First-principles data

- CaMn$_{2}$Si$_{4}$O$_{12}$ [No. 1]: r2SCAN+U B/G 2.13, longitudinal sound velocity 7.17 km/s, v$_{t}$ 3.85 km/s, Debye-averaged speed of sound 4.30 km/s, T$_{Debye}$ 570 K, κ$_{min}$ 1.6 W m-1 K-1
- TlAgFe$_{2}$I$_{8}$ [No. 12]: r2SCAN+U+rVV10 principal component of the electric field gradient at the thallium site -8.14 ×10²¹ V/m², Tl quadrupolar asymmetry parameter η$_{Q}$ 0.31, principal component of the electric field gradient at the silver site -1.85 ×10²¹ V/m², Ag quadrupolar asymmetry parameter η$_{Q}$ 0.86, principal component of the electric field gradient at the iron site -2.32 ×10²¹ V/m², Fe quadrupolar asymmetry parameter η$_{Q}$ 0.03
- Ba$_{3}$Ag$_{2}$In$_{4}$ [No. 12]: r2SCAN meta-GGA Drude plasma energy ħΩ_p 2.72 eV, Fermi-surface rms average of v$_{F}$ 3.53 ×10⁵ m/s, λ × ρ$_{0}$ 27.1 ×10⁻¹⁶ Ω m², ħω_p,min 2.11 eV, highest plasma frequency ω$_{p}$ in any direction 3.38 eV, ρλ product along the best axis 18.9 ×10⁻¹⁶ Ω m²
- Ba2Cu(PO4)2 [C2/m], (20-1) surface, ending in Ba over O, from the bulk band edges: r2SCAN meta-GGA surface electron affinity (EA) 2.73 eV
- SrPd$_{5}$In$_{7}$ [No. 44]: r2SCAN meta-GGA product of resistivity and electron mean free path along the least favourable axis 21.6 ×10⁻¹⁶ Ω m²
- tetragonal copper dialuminide (110)/cubic boron arsenide (110) stack: r2SCAN+rVV10 d$_{min}$ (film–substrate) 2.06 angstrom, interface dipole potential -0.737 eV
- BeZnSn$_{2}$As$_{4}$ [No. 82], vacant zinc site: DD-RSH-CAM transition level ε(2+/+) measured from the VBM 0.16 eV, transition level ε(2+/+) measured down from the CBM 1.06 eV
- CuMgP$_{4}$O$_{12}$ [No. 15]: HSE06 hybrid DFT magnitude of the largest Cu magnetic moment within atomic spheres 0.82 Bohr magnetons
- W$_{7}$Mo$_{5}$ [No. 12]: r2SCAN meta-GGA real permittivity ε′ at 633 nm 5.1, imaginary part of the relative permittivity at 633 nm 30
- BaSrZnN2 [I4mm]: r2SCAN meta-GGA wavenumber of the most intense infrared band 235 cm^-1, intensity of the strongest IR band 1220 km/mol, total infrared absorption intensity 4539 km/mol, largest ω$_{LO}$ among the polar modes 761 cm^-1
- C40 tantalum digermanide: PBEsol+SOC phonon cutoff energy 33 meV
- C$_{4}$H$_{6}$Cl$_{4}$Cu$_{4}$N$_{4}$ [No. 14]: r2SCAN+rVV10 formation energy relative to the convex hull 222 meV per atom, E$_{coh}$ per atom 4.12 eV atom⁻¹, density 3.03 g/cc
- ZnPtSbO$_{6}$ [No. 163]: r2SCAN meta-GGA elastic shear modulus 55.2 GPa, tensile modulus 148 GPa, Poisson's ratio ν 0.34, density 7.81 g/cc, bulk modulus 140 GPa, A$_{U}$ 1.4
- vacancy-ordered double perovskite cesium hexachloroplatinate(IV), ε_[110] = -0.8%, uniaxial: PET-MAD-S 1.6 (machine-learned potential) E$_{strained}$ − E$_{unstrained}$ 0.134 meV per atom, axial stress under uniaxial loading (tensile positive) -0.163 GPa
- Ga$_{5}$P$_{3}$Se$_{3}$ [No. 7]: HSE06 hybrid DFT theoretical smallest direct band-gap energy E$_{g}$,dir 2.05 eV
- Li3NbO4 [I-43m], interstitial O: r2SCAN with HSE06 band edges transition level ε(2+/+) measured from the VBM 0.85 eV, transition level ε(2+/+) measured down from the CBM 4.66 eV, transition level ε(+/0) measured from the VBM 1.23 eV, transition level ε(+/0) measured down from the CBM 4.29 eV, transition level ε(0/2−) measured from the VBM 3.52 eV, transition level ε(0/2−) measured down from the CBM 2.00 eV
- ZnGaIO6 [P321]: HSE06 hybrid DFT theoretical energy band gap 3.04 eV
- Ca$_{3}$Zn$_{3}$Te$_{2}$O$_{12}$ [No. 230], nitrogen-for-oxygen substitution: r2SCAN with HSE06 band edges emission bandwidth at 300 K for hole capture by a center of charge -1 0.62 eV
- NaCl-type neptunium monobismuthide: r2SCAN+rVV10 lowest plasmon excitation energy 10.67 eV, solar absorptivity of the opaque material 60 %, luminous transmittance T$_{lum}$ for a 10 nm thin film 36 %, mean imaginary part of the interband dielectric function from 800 to 2500 nm 13
- PbSi2C3 [P3m1]: HSE06 hybrid DFT theoretical maximum gap around the Fermi energy 0.765 eV, theoretical HOMO-LUMO energy gap ΔE$_{HL}$ 0.765 eV
- KSmIn$_{2}$I$_{6}$ [No. 146]: HSE06 hybrid DFT (remark: 4f levels left out) theoretical smallest direct band-gap energy E$_{g}$,dir 3.16 eV, theoretical E$_{g}$^SOC 3.01 eV, theoretical minimum direct band gap with spin-orbit coupling 3.08 eV
- manganese monoboride [No. 141]: PET-OMat-S (machine-learned potential) G$_{VRH}$ 160.6 GPa, Hill Young's modulus E$_{H}$ 394.7 GPa, single-crystal elastic constant C11 379.2 GPa, single-crystal elastic constant C12 199.5 GPa, single-crystal elastic constant C13 132.8 GPa, single-crystal elastic constant C33 499.1 GPa
- ordered Mg$_{2.5}$Zn$_{0.5}$Ga$_{2}$ [No. 123]: r2SCAN meta-GGA volume-normalized absorption cross section of a small nanosphere in water (400–700 nm) 11 μm²/μm³, volume-normalized absorption cross section of a small nanosphere in water (700–1350 nm) 0.53 μm²/μm³
- PbGaF$_{7}$ [No. 14]: r2SCAN meta-GGA high-frequency dielectric constant ε$_{∞}$ (r2SCAN) 2.84
- RhCo$_{6}$Pt [No. 123]: DFT (PBEsol) formation energy 0.02 eV atom⁻¹
- CuPO$_{4}$ [No. 9]: r2SCAN+rVV10 average volume per atom 11.4 Å3/atom
- Ca$_{4}$SiN$_{4}$ [No. 14], samarium-for-calcium substitution, 4e site (0.05, 0.08, 0.38): HSE06 hybrid DFT (remark: 4f levels left out) transition level ε(+/0) measured from the VBM 2.43 eV, transition level ε(+/0) measured down from the CBM 0.03 eV
- cubic potassium hexachloropalladate(IV) (111)/tetragonal BaCu$_{2}$O$_{2}$(100) stack: r2SCAN+rVV10 W$_{sep}$ 0.861 J/m^2, d$_{min}$ (film–substrate) 2.17 angstrom, interface dipole potential 2.26 eV
- ZrAl2B6 [P6/mmm]: r2SCAN meta-GGA elastic stiffness constant C$_{11}$ 519 GPa, elastic stiffness constant C$_{12}$ 118 GPa, elastic stiffness constant C$_{13}$ 73.7 GPa, elastic stiffness constant C$_{33}$ 352 GPa, elastic stiffness constant C$_{44}$ 85.3 GPa
- Fe$_{4}$NiRh$_{5}$ [No. 123]: r2SCAN meta-GGA minimum Fe–Rh interatomic distance 2.53 angstrom, minimum Ni–Rh interatomic distance 2.58 angstrom
- LiCdNp2O8 [C2/m]: r2SCAN meta-GGA saturation magnetic polarisation J$_{s}$ 0.073 T, P(E$_{F}$) 100 %
- amorphous Ga2O3, electrons trapped by the film itself, mean over sites: r2SCAN meta-GGA (remark: the same calculation in HSE06 failed its lab check; a learned potential made the glass) transition level ε(0/2−) measured from the VBM 3.34 eV